First-principles data

HSE06 with spin–orbit coupling gives BiFS2Sr (space group No. 129) an intrinsic σ/τ at 600 K of 0.024 ×10¹⁸ per Ω m s and an intrinsic σ/τ at 900 K of 0.33 ×10¹⁸ per Ω m s. r2SCAN+rVV10 predicts that HgMg2Te3 (space group No. 9) has an electron DOS effective mass of 0.17 mₑ, an effective conduction band density of states (300 K) of 1.8e+18 cm^-3, an energy distance from the lowest conduction band to the next of 0.52 eV, a hole effective mass mp* of 0.80 mₑ, a hole density-of-states effective mass of 2.0 mₑ and an effective valence band density of states (300 K) of 7.2e+19 cm^-3. DFT (r2SCAN) predicts that LuAgS2 (space group I41md) has an elastic modulus C13 of 46.87 GPa, an elastic modulus C33 of 83.22 GPa, an elastic modulus C44 of 21.39 GPa, a Poisson's ratio νH in the Hill approximation of 0.327, a longitudinal wave speed cL in a polycrystal of 4.054 km s⁻¹ and an isotropic aggregate VS of 2.055 km s⁻¹. DFT (r2SCAN) gives AsBiHf (space group No. 129) an a of 4.103 angstrom, a c lattice constant of 8.527 angstrom, a density ρ of 10.70 g/cm^3, a mean NN distance of 2.748 angstrom and a mean As–neighbor distance (5 nearest neighbors) of 2.899 angstrom. DFT (PBEsol) gives YScSb2O8 (space group I-4m2) a harmonic average of the effective mass of holes over crystal directions of 1.696 mₑ, a G_Hill of 45.84 GPa, an E_VRH of 123.7 GPa, an elastic modulus C11 of 218.0 GPa, an elastic modulus C12 of 67.49 GPa and an elastic modulus C13 of 98.45 GPa. rSCAN predicts that L10 MnPd (space group No. 123) (uniaxial strain ∥ [001]: +3%, transverse dimensions constant) has a density of states within about 0.4 eV of the Fermi energy of 0.344 states/eV per atom and a largest local spin magnetic moment μ_spin of 4.154 μB. When unstrained MnPd (CuAuI type, P4/mmm) is measured, the ordered moment is 4.4 μB (for Mn, 298 K, neutron diffraction). r2SCAN+rVV10 predicts that CuS3Sn2Te (space group No. 166) has an average Bader charge of Cu of 0.53 e, an average Bader charge of Sn of 1.33 e, an average Bader charge of Te of -0.46 e and an average Bader charge of S of -0.91 e. DFT (r2SCAN) predicts that Al4Ni5Sc (space group No. 123) has a shear modulus of 65.1 GPa, an elastic modulus (E) of 172 GPa, a Poisson's ratio σ of 0.32, a density ρ of 5.95 g/cm^3, a bulk modulus under hydrostatic loading of 160 GPa and a universal elastic anisotropy (AU) of 2.3. DFT (r2SCAN) predicts that Al3Cr4 (space group No. 139) has a magnetic moment of 0.00 μB/atom. r2SCAN+rVV10 predicts that a-As–Te–Se (22 at.% As, 17 at.% Te and 61 at.% Se) (remark: a learned potential made the glass; its conductivities tend to be high) has a Cahill–Pohl κ_min at room temperature of 0.24 W m⁻¹ K⁻¹, a high-temperature limit of the Cahill-Pohl minimum thermal conductivity of 0.25 W m⁻¹ K⁻¹, a longitudinal elastic wave speed of 2.10 km s⁻¹ and a shear-wave velocity VS of 1.11 km s⁻¹. DFT (r2SCAN) gives Li3GdP2 (space group P-3m1) (at 300 K) a κ_lat (a axis) of 4.3 W m⁻¹ K⁻¹, a b-axis lattice thermal conductivity of 4.3 W m⁻¹ K⁻¹ and a κph ∥ c of 3.8 W m⁻¹ K⁻¹. DFT (r2SCAN) predicts that Al2CGe2Sc2 (space group No. 139) has a 400–700 nm absorption cross section per volume of a sphere in water in the small-particle limit of 13 μm²/μm³ and a 700–1350 nm absorption cross section per volume of a sphere in water in the small-particle limit of 4.0 μm²/μm³.